We ran DFT (r2SCAN) on orthorhombic CaGeO$_{3}$ perovskite and found that its vibrational free energy (50 K) is 68 meV/atom, its vibrational free energy (100 K) is 67 meV/atom, its vibrational free energy (200 K) is 61 meV/atom, its vibrational free energy (298 K) is 46 meV/atom, its vibrational free energy (600 K) is -33 meV/atom and its vibrational free energy (1000 K) is -193 meV/atom.

We ran r2SCAN+rVV10 on Sn$_{2}$Te$_{5}$ (tin telluride) [C2/m, #12] and found that its vibrational free energy (50 K) is 14 meV/atom, its vibrational free energy (100 K) is 4 meV/atom, its vibrational free energy (200 K) is -30 meV/atom, its vibrational free energy (298 K) is -77 meV/atom, its vibrational free energy (600 K) is -264 meV/atom and its vibrational free energy (1000 K) is -572 meV/atom.